Computed values

| Formula | Space group | Theory | Remark | Result |
|---|---|---|---|---|
| BaSr4La4 | I4/mmm | PBEsol | - | cell volume 763.0 Å³; number of atoms in the cell 18 |
| Ba3CaMg4Bi8 | I4mm | PBEsol | - | cell volume (32 atoms) 1033 Å³ |
| PtRu<sub>2</sub> | No. 164 | rev-vdW-DF2 | - | cell volume (Z = 1) 42.54 Å³ |
| In<sub>2</sub>AsP | No. 156 | PBE | - | cell volume 112.0 Å³; number of formula units Z 1 |
| Al<sub>2</sub>MoTi<sub>3</sub> | No. 164 | MACE-MPA-0 (machine-learned potential) | - | cell volume 95.00 Å³; number of atoms in the cell 6 |
| ZrCe<sub>2</sub>O<sub>6</sub> | No. 164 | r2SCAN | - | cell volume 113.2 Å³; number of formula units Z 1 |
| Ir<sub>2</sub>FeMn<sub>3</sub> | No. 1 | r2SCAN | - | cell volume (Z = 1) 82.08 Å³ |
| K2AcYSe4 | P2/m | PBEsol | - | cell volume 246.8 Å³; number of formula units Z 1; volume per atom 30.85 Å³ |
| InAl<sub>3</sub>SbTe<sub>3</sub> | No. 71 | PET-MAD-S 1.6 (machine-learned potential) | - | cell volume 407.0 Å³; number of atoms in the cell 16; volume per atom 25.44 Å³ |
| Ga<sub>4</sub>CaP<sub>4</sub>S | No. 160 | PBEsol | - | cell volume (hexagonal axes) 653.3 Å³; number of atoms in the cell 30 |
| NaCs<sub>2</sub>H | No. 166 | r²SCAN+rVV10 | - | cell volume (hexagonal axes, Z = 3) 581.8 Å³ |
| CuPt-ordered In2SbAs | R3m | r2SCAN | - | cell volume (hexagonal axes) 382.0 Å³; number of atoms in the cell 12 |
| MgCdHgS3 | Imm2 | rMS-RPBEl | - | cell volume 304.6 Å³; number of formula units Z 2; volume per atom 25.39 Å³ |
| La2YFeRu2Si6 | C2 | PBEsol | - | cell volume 430.6 Å³; number of atoms in the cell 24 |
| PdBaAs | No. 187 | PBEsol | - | cell volume (Z = 1) 75.83 Å³; volume per atom 25.28 Å³ |
| InCuMg<sub>2</sub>S<sub>4</sub> | No. 121 | HSE06 | - | cell volume (16 atoms) 354.2 Å³; volume per atom 22.14 Å³ |
| NiLaBa<sub>2</sub>O<sub>5</sub> | No. 46 | r²SCAN+U | - | cell volume (Z = 4) 580.3 Å³ |
| Pb<sub>2</sub>Pd | No. 140 | EAM (force field) | doubtful: it relaxed to a cell whose proportions differ from the given one's by over 8% | cell volume (12 atoms) 301.3 Å³ |
| rubidium silver bismuth chloride (Rb<sub>2</sub>AgBiCl<sub>6</sub>) | No. 123 | PET-MAD-S 1.6 (machine-learned potential) | - | cell volume (Z = 1) 320.2 Å³ |
| WSi<sub>7</sub>Se<sub>8</sub>S<sub>7</sub>F | No. 1 | r²SCAN+rVV10 | - | cell volume 584.6 Å³; number of formula units Z 1 |
| ReW<sub>8</sub> | No. 139 | LDA | - | cell volume 275.3 Å³; number of atoms in the cell 18 |
| CaRhPtGa2 | I-4m2 | r2SCAN | - | cell volume 182.5 Å³; number of formula units Z 2 |
| NbZr<sub>2</sub>SiN<sub>2</sub> | No. 8 | PBEsol | - | cell volume 363.0 Å³; number of atoms in the cell 24 |
| Ag<sub>2</sub>PtY | No. 139 | r2SCAN | - | cell volume 150.8 Å³; number of atoms in the cell 8 |